First-principles data

SnNiMgO₄ (Imma) by r2SCAN+U => first moment of the normalized magnesium partial phonon density of states 335 cm-1, first moment of the normalized nickel partial phonon density of states 229 cm-1, first moment of the normalized tin partial phonon density of states 215 cm-1, first moment of the normalized oxygen partial phonon density of states 457 cm-1
V₂AlO₄ (R3m) by r²SCAN => formation energy from the elements -2.77 eV/atom